With MACE-MPA-0 (machine-learned potential), we obtain for tetragonal La₃Ti₂RuO₉ (P4/mmm) a unit cell volume of 187.9 Å³ and a number of formula units Z of 1. With DFT-PBEsol, we obtain for orthorhombic WAl (Pmma) a unit cell volume of 60.52 Å³ and a number of atoms in the cell of 4. With r2SCAN+rVV10, we obtain for Sn6Nb5S16 (Cm) a unit cell volume (Z = 2) of 1132 Å³ and a volume per atom of 20.97 Å³. Calculations on cubic NiZnAs (F4̄3m) with DFT (LDA) yield a unit cell volume of 170.5 Å³, a number of formula units Z of 4 and a volume per atom of 14.20 Å³. Calculations on orthorhombic Rb₃AgSe (Pnma) with DFT-r2SCAN yield a unit cell volume (Z = 4) of 995.4 Å³. With DFT-r2SCAN, we obtain for trigonal SnCd₅Se₅Te (P3m1) (remark: doubtful) a unit cell volume of 293.7 Å³, a number of atoms in the cell of 12 and a volume per atom of 24.48 Å³. Calculations on Tl3Cu2V2O8 (P-1) with r2SCAN+U yield a unit cell volume of 498.0 Å³, a number of formula units Z of 2 and a volume per atom of 16.60 Å³. With r2SCAN+rVV10, we obtain for rhombohedral Na₄Er₃TmSe₈ (R3̄m) a unit cell volume (hexagonal axes, Z = 3) of 1176 Å³. Calculations on FeNi5O6 (C2/m) with SevenNet-0 (machine-learned potential) (remark: not the ground state) yield a unit cell volume of 230.4 Å³ and a number of atoms in the cell of 24. Calculations on monoclinic PdPt₃Zn (P2₁/m) with DFT-r2SCAN yield a unit cell volume of 149.5 Å³ and a number of formula units Z of 2. Calculations on monoclinic In₂Ti₅O₁₂ (C2/m) with revTPSS yield a unit cell volume of 946.2 Å³ and a number of atoms in the cell of 76. Calculations on hexagonal BP (P6̄m2) with GFN1-xTB (tight binding) yield a unit cell volume of 63.55 Å³ and a number of formula units Z of 2. Calculations on fluorite-type Al₂Cu with DFT-PBE yield a unit cell volume of 192.9 Å³, a number of formula units Z of 4 and a volume per atom of 16.07 Å³. Calculations on cubic Cs₃SO₄F (P4̄3m) with vdW-DF3-opt2 yield a unit cell volume of 204.6 Å³ and a number of formula units Z of 1. Calculations on tetragonal GeNbO₄ (I4₁md) with DFT-r2SCAN yield a unit cell volume of 255.1 Å³ and a number of formula units Z of 4. Calculations on perovskite-type RbNbO₃ (Amm2) with DFT-r2SCAN yield a unit cell volume of 139.9 Å³ and a number of atoms in the cell of 10.